According to r²SCAN, the (110) face of InZnAsSe (Pmn2₁, no. 31) has a surface energy of 0.5 J/m².
According to r²SCAN, InY₅ (P4/mmm, no. 123) has an energy of formation of -0.2 eV per atom.
At the r²SCAN level, Cu₄Mg₂Sr (I4/mcm, no. 140) shows an elastic constant (C11) of 85.2 GPa, an elastic constant (C12) of 33.4 GPa, an elastic constant (C13) of 38.5 GPa, an elastic constant (C33) of 93.5 GPa, an elastic constant (C44) of 14.2 GPa and an elastic constant (C66) of 17.4 GPa.
According to HSE06+SOC, holes in SnTe (R3m) has a highest power factor over relaxation time (300 K) of 29 ×10¹⁰ W/(m K² s), a highest power factor over relaxation time (600 K) of 89 ×10¹⁰ W/(m K² s) and a highest power factor over relaxation time (900 K) of 150 ×10¹⁰ W/(m K² s).
At the r²SCAN level, CsBiGeO4 (P21/m) shows an electrons per atom (filled shells, Ge 4s) of 0.6, a band centre from the valence band top (filled shells, Ge 4s) of -6.48 eV, an electrons per atom (filled shells, Ge 4p) of 1.0, a band centre from the valence band top (filled shells, Ge 4p) of -3.72 eV, an electrons per atom (filled shells, O 2p) of 5.0 and a band centre from the valence band top (filled shells, O 2p) of -2.10 eV.
According to HSE06, AlIn₂N₂Sb (P3m1, no. 156) has a lowest optical phonon at the zone centre (negative if imaginary) of 30.03 cm⁻¹.
According to r²SCAN, Hf4Co4Si7 (I4/mmm) has an elastic constant (C11) of 391 GPa, an elastic constant (C12) of 124 GPa, an elastic constant (C13) of 89.4 GPa, an elastic constant (C33) of 392 GPa, an elastic constant (C44) of 116 GPa and an elastic constant (C66) of 145 GPa.
At the r2SCAN+SOC level, ScMnCsCl₆ (P312, no. 149) shows a magnetic anisotropy constant of -0.0007 MJ/m³ and a spin magnetisation of 0.20 T.
According to r²SCAN, lead(IV) oxide (C2/m, no. 12) (evaluated at temperature T = 600 K) has a lattice thermal conductivity within one 100 nm grain (a) of 2.4 W/(m K), a lattice thermal conductivity within one 100 nm grain (b) of 5.1 W/(m K) and a lattice thermal conductivity within one 100 nm grain (c) of 2.0 W/(m K).
According to r2SCAN+U, PdNi₃Ca₃O₈ (R-3m, no. 166) has a rms displacement at 298 K (O, c) of 0.071 Å and a rms displacement at 298 K (O, perpendicular to c) of 0.071 Å.
At the r²SCAN level, GaRhY₂ (P2₁/m, no. 11) shows a wavelength (dip in reflectance) of 430 nm and a reflectance (dip in reflectance) of 43 %.
According to r²SCAN, Pt replacing Pd (Pt_Pd) in PdMg₅ (P31m, no. 157) (site fraction 1/12) has a lattice constant a of 5.283 Å, a lattice constant c of 4.813 Å, a mean distance from the doped site to its 12 nearest neighbours of 2.962 Å and a change in volume per atom of -0.241 %.
According to r2SCAN+rVV10, Pm-3m Ni₃Si(100)/I4₁/a SrZnF₄(001) (remark: this method failed a lab check: work of separation) has a work of separation of 0.754 J/m².
According to r2SCAN+DMFT at 600 K with a fixed double counting, paramagnetic, AlIn₄Ti₅ (P4/mmm, no. 123) (double counting: fixed, bands: r2scan, kelvin: 600) has a paramagnet's gap by DMFT of 0.0 eV, a mass enhancement by DMFT of 1.36, an electronic heat capacity coefficient γ by DMFT, per formula unit of 25.6 mJ/(mol K²), a paramagnet's largest lasting local moment along one axis by DMFT of 0.36 μB and a largest instantaneous local moment along one axis by DMFT of 1.63 μB.
At the HSE06 level, TaP₂O₇ (Pa-3, no. 205) shows a sizes of the largest moments within atomic spheres (Ta) of 0.40 μB.
According to r²SCAN, Ba2MgAg4In3 (P-4m2) has a reflectance (450 nm) of 58 %, a reflectance (550 nm) of 66 %, a reflectance (633 nm) of 65 % and a reflectance (650 nm) of 65 %.